compound & symmetry & case & method & remark & result \\
\hline
wurtzite GaN & P6$_3$mc & Mn$_{\mathrm{Ga}}$–As$_{\mathrm{N}}$ complex & HSE06 & - & binding energy (energy cost of separating the pair) for As$_{\mathrm{N}}$ (q = 0) + Mn$_{\mathrm{Ga}}$ (q = +2) → (As$_{\mathrm{N}}$-Mn$_{\mathrm{Ga}}$) (q = +2) 1.14 eV; binding energy (energy cost of separating the pair) for As$_{\mathrm{N}}$ (q = 0) + Mn$_{\mathrm{Ga}}$ (q = +1) → (As$_{\mathrm{N}}$-Mn$_{\mathrm{Ga}}$) (q = +1) 1.13 eV; binding energy (energy cost of separating the pair) for As$_{\mathrm{N}}$ (q = 0) + Mn$_{\mathrm{Ga}}$ (q = 0) → (As$_{\mathrm{N}}$-Mn$_{\mathrm{Ga}}$) (q = 0) 0.89 eV; binding energy (energy cost of separating the pair) for As$_{\mathrm{N}}$ (q = 0) + Mn$_{\mathrm{Ga}}$ (q = -1) → (As$_{\mathrm{N}}$-Mn$_{\mathrm{Ga}}$) (q = -1) 0.01 eV \\
Nb$_5$W$_4$ & I4/mmm & - & r2SCAN & - & bulk modulus K 229 GPa \\
rutile ZnF2 & P42/mnm & - & r2SCAN for the defects, against the other code's G0W0 band edges & - & p-type Fermi-level pinning energy relative to the G₀W₀ valence band maximum 0.74 eV; depth of the n-type pinning level below the G₀W₀ quasiparticle CBM 0.47 eV \\
CoPt$_2$Cu$_3$ & Pmmm & - & PBEsol+SOC & - & density of states within about 0.2 eV of the Fermi energy 0.735 states/eV per atom; largest local magnetic moment (spin contribution) 1.818 μ_B; largest absolute orbital contribution to an atom's magnetic moment 0.069 μ_B \\
Sc$_3$ZnC$_2$ & P6$_3$/mmc & - & r2SCAN & - & μ$_{0M}$ 0.038 T; DOS spin polarization at E$_F$ 69 % \\
NaCuI$_2$Br$_6$ & P-1 & - & r2SCAN+rVV10 & - & density-of-states mass of conduction electrons 5.7 mₑ; conduction band effective density of states N$_c$ at 300 K 3.4e+20 cm^-3; energy difference between the first and second conduction bands 2.18 eV; effective mass (holes) 1.6 mₑ; m*$_{DOS}$,h 2.9 mₑ; effective density of states for holes at T = 300 K 1.3e+20 cm^-3 \\
BiInV$_2$O$_8$ & P-3m1 & - & r2SCAN & has imaginary modes; without LO-TO splitting & highest optical phonon frequency at Γ 989 cm^-1 \\
PbSi$_7$C$_2$Ge$_6$ & Imm2 & +0.8% strain applied along the [001] axis & PBEsol & - & density of states within about 0.4 eV of the Fermi energy 0.242 states/eV per atom; E$_{strain}$ 0.311 meV/atom; axial stress under uniaxial loading (tensile positive) 0.669 GPa \\
LiAlSi$_2$As$_4$ & I-4 & - & an optimally tuned hybrid (PBE-based, with a spin-orbit correction) & - & calculated lowest direct band gap minus fundamental band gap from the optimally tuned hybrid 0.00 eV \\
Li4In3Ga & P4/mmm & on the lattice of Mg4In3Ga & HSE06 & - & density of states within about 0.2 eV of the Fermi energy 0.351 states/eV per atom \\
BaCaRu$_2$Ge$_2$ & P4mm & - & r2SCAN & - & barium 5d density of states at the Fermi energy per eV per barium atom 0.56; calcium 3d density of states at the Fermi energy per eV per calcium atom 0.18; ruthenium 4d density of states at the Fermi energy per eV per ruthenium atom 0.49; germanium 4s density of states at the Fermi energy per eV per germanium atom 0.019; germanium 4p density of states at the Fermi energy per eV per germanium atom 0.24 \\
CeMg3 & Fm-3m & - & r2SCAN & - & Drude plasma energy ħΩ_p 3.47 eV; rms band velocity at the Fermi level 4.72 ×10⁵ m/s; ρλ 19.7 ×10⁻¹⁶ Ω m² \\